Calculated properties

Formula, Space group, Theory, Result
BiF6O2, P-1, r2SCAN+rVV10, 6s-projected electron count per Bi site in the occupied bands 0.9; occupied Bi 6s band centre relative to the VBM -7.75 eV; 6p-projected electron count per Bi site in the occupied bands 0.8; occupied Bi 6p band centre relative to the VBM -3.30 eV; 2p-projected electron count per O site in the occupied bands 3.3; occupied O 2p band centre relative to the VBM -6.64 eV
Ca2NiCu3Sn4 intermetallic, P-4m2, DFT (r2SCAN), 5p-projected electron count per Sn site in the occupied bands 3.3; barycentre of the filled part of the Sn 5p band referenced to the Fermi energy -2.93 eV
FrNaFe2Cl8, C2/m, r2SCAN+U+rVV10, 3d-projected electron count per Fe site in the occupied bands 5.8; occupied Fe 3d band centre relative to the VBM -5.19 eV; 3p-projected electron count per Cl site in the occupied bands 5.6; occupied Cl 3p band centre relative to the VBM -1.34 eV
KCr2Cl6, P-31m, r2SCAN+U+rVV10, 3p-projected electron count per K site in the occupied bands 6.0; occupied K 3p band centre relative to the VBM -13.73 eV; 3d-projected electron count per Cr site in the occupied bands 4.5; occupied Cr 3d band centre relative to the VBM -3.41 eV; 3p-projected electron count per Cl site in the occupied bands 5.5; occupied Cl 3p band centre relative to the VBM -4.22 eV
CdSnBi2, I-42d, r2SCAN+rVV10, 4d-projected electron count per Cd site in the occupied bands 10; barycentre of the filled part of the Cd 4d band referenced to the Fermi energy -9.04 eV; 5s-projected electron count per Sn site in the occupied bands 1.5; barycentre of the filled part of the Sn 5s band referenced to the Fermi energy -7.59 eV; 5p-projected electron count per Sn site in the occupied bands 2.4; 6s-projected electron count per Bi site in the occupied bands 1.8
ZrRh7, Fm-3m, DFT (r2SCAN), 4d-projected electron count per Zr site in the occupied bands 2.9; barycentre of the filled part of the Zr 4d band referenced to the Fermi energy -3.44 eV; 4d-projected electron count per Rh site in the occupied bands 8.2; barycentre of the filled part of the Rh 4d band referenced to the Fermi energy -2.94 eV
ScPd2Al3 intermetallic, P6/mmm, DFT (r2SCAN), 3d-projected electron count per Sc site in the occupied bands 1.7; barycentre of the filled part of the Sc 3d band referenced to the Fermi energy -1.74 eV; 4d-projected electron count per Pd site in the occupied bands 9.3; barycentre of the filled part of the Pd 4d band referenced to the Fermi energy -3.97 eV; 3p-projected electron count per Al site in the occupied bands 2.4; barycentre of the filled part of the Al 3p band referenced to the Fermi energy -3.56 eV
Pd2PtSn4, C2/m, DFT (r2SCAN), 4d-projected electron count per Pd site in the occupied bands 9.3; barycentre of the filled part of the Pd 4d band referenced to the Fermi energy -3.58 eV; 5d-projected electron count per Pt site in the occupied bands 9.0; barycentre of the filled part of the Pt 5d band referenced to the Fermi energy -3.80 eV; 5s-projected electron count per Sn site in the occupied bands 1.5; barycentre of the filled part of the Sn 5s band referenced to the Fermi energy -7.36 eV
Sc5ZrCo6 intermetallic, Cmmm, DFT (r2SCAN), 3d-projected electron count per Sc site in the occupied bands 2.0; barycentre of the filled part of the Sc 3d band referenced to the Fermi energy -1.71 eV; 4d-projected electron count per Zr site in the occupied bands 3.3; barycentre of the filled part of the Zr 4d band referenced to the Fermi energy -2.18 eV; 3d-projected electron count per Co site in the occupied bands 7.9; barycentre of the filled part of the Co 3d band referenced to the Fermi energy -1.70 eV
RbNa2PuF6 (rubidium sodium plutonium fluoride), R3, r2SCAN+U, 4p-projected electron count per Rb site in the occupied bands 6.0; occupied Rb 4p band centre relative to the VBM -10.58 eV; 6d-projected electron count per Pu site in the occupied bands 1.0; occupied Pu 6d band centre relative to the VBM -5.43 eV; 5f-projected electron count per Pu site in the occupied bands 5.2; occupied Pu 5f band centre relative to the VBM -0.42 eV
SrMg6Zn6, Immm, DFT (r2SCAN), 3d-projected electron count per Zn site in the occupied bands 10; barycentre of the filled part of the Zn 3d band referenced to the Fermi energy -7.53 eV
ZnHPO4·H2O, P-1, r2SCAN+rVV10, 2p-projected electron count per O site in the occupied bands 5.1; occupied O 2p band centre relative to the VBM -3.39 eV
Rb2CuNiO4 (rubidium copper nickel oxide), Fdd2, r2SCAN+U, 2p-projected electron count per O site in the occupied bands 5.1; occupied O 2p band centre relative to the VBM -2.46 eV
BaSrGa4, P6/mmm, DFT (r2SCAN), 5p-projected electron count per Ba site in the occupied bands 6.0; barycentre of the filled part of the Ba 5p band referenced to the Fermi energy -13.69 eV; 4s-projected electron count per Ga site in the occupied bands 1.1; barycentre of the filled part of the Ga 4s band referenced to the Fermi energy -6.32 eV; 4p-projected electron count per Ga site in the occupied bands 2.6; barycentre of the filled part of the Ga 4p band referenced to the Fermi energy -2.08 eV
TlPbFeBr5 (thallium lead iron bromide), C2/c, r2SCAN+U+rVV10, 3d-projected electron count per Fe site in the occupied bands 6.2; occupied Fe 3d band centre relative to the VBM -3.82 eV; 4p-projected electron count per Br site in the occupied bands 5.5; occupied Br 4p band centre relative to the VBM -1.99 eV
SrPd2P2 (strontium palladium phosphide), P4/mmm, DFT (r2SCAN), 4d-projected electron count per Pd site in the occupied bands 9.3; barycentre of the filled part of the Pd 4d band referenced to the Fermi energy -3.46 eV; 3p-projected electron count per P site in the occupied bands 3.8; barycentre of the filled part of the P 3p band referenced to the Fermi energy -4.43 eV
AuInSn, P42/mmc, DFT (r2SCAN), 5d-projected electron count per Au site in the occupied bands 9.6; barycentre of the filled part of the Au 5d band referenced to the Fermi energy -5.48 eV; 5s-projected electron count per In site in the occupied bands 1.3; barycentre of the filled part of the In 5s band referenced to the Fermi energy -5.52 eV; 5p-projected electron count per In site in the occupied bands 2.0; barycentre of the filled part of the In 5p band referenced to the Fermi energy -3.93 eV
La3RuSn intermetallic, P-1, DFT (r2SCAN), 5d-projected electron count per La site in the occupied bands 2.2; barycentre of the filled part of the La 5d band referenced to the Fermi energy -1.82 eV; 4f-projected electron count per La site in the occupied bands 0.2; barycentre of the filled part of the La 4f band referenced to the Fermi energy -1.66 eV; 4d-projected electron count per Ru site in the occupied bands 7.3; barycentre of the filled part of the Ru 4d band referenced to the Fermi energy -2.34 eV
CuCoTiS4, Imma, DFT (r2SCAN), 3d-projected electron count per Cu site in the occupied bands 9.6; barycentre of the filled part of the Cu 3d band referenced to the Fermi energy -2.60 eV; 3d-projected electron count per Co site in the occupied bands 7.6; barycentre of the filled part of the Co 3d band referenced to the Fermi energy -2.16 eV; 3d-projected electron count per Ti site in the occupied bands 2.6; barycentre of the filled part of the Ti 3d band referenced to the Fermi energy -3.56 eV
La2S3, I-42d, r2SCAN+rVV10, 5d-projected electron count per La site in the occupied bands 1.8; 4f-projected electron count per La site in the occupied bands 0.2; occupied La 4f band centre relative to the VBM -1.40 eV; 3p-projected electron count per S site in the occupied bands 4.7; occupied S 3p band centre relative to the VBM -1.86 eV
CuInZrS3 (copper indium zirconium sulfide), Cmcm, DFT (r2SCAN), 3d-projected electron count per Cu site in the occupied bands 9.6; occupied Cu 3d band centre relative to the VBM -2.66 eV; 5s-projected electron count per In site in the occupied bands 1.8; occupied In 5s band centre relative to the VBM -3.23 eV; 5p-projected electron count per In site in the occupied bands 0.9; 4d-projected electron count per Zr site in the occupied bands 2.7
Sc3SnN (scandium tin nitride), Pm-3m, DFT (r2SCAN), 3d-projected electron count per Sc site in the occupied bands 1.8; barycentre of the filled part of the Sc 3d band referenced to the Fermi energy -2.57 eV; 5s-projected electron count per Sn site in the occupied bands 1.4; barycentre of the filled part of the Sn 5s band referenced to the Fermi energy -8.58 eV; 5p-projected electron count per Sn site in the occupied bands 3.4; barycentre of the filled part of the Sn 5p band referenced to the Fermi energy -3.12 eV
Ni3Cu2Ga8 intermetallic, Cmmm, DFT (r2SCAN), 4p-projected electron count per Ga site in the occupied bands 2.2; barycentre of the filled part of the Ga 4p band referenced to the Fermi energy -4.17 eV
LaY6Ni3, Cmc21, DFT (r2SCAN), 5d-projected electron count per La site in the occupied bands 2.6; barycentre of the filled part of the La 5d band referenced to the Fermi energy -1.61 eV; 4f-projected electron count per La site in the occupied bands 0.2; barycentre of the filled part of the La 4f band referenced to the Fermi energy -1.45 eV; 4d-projected electron count per Y site in the occupied bands 2.1; barycentre of the filled part of the Y 4d band referenced to the Fermi energy -1.52 eV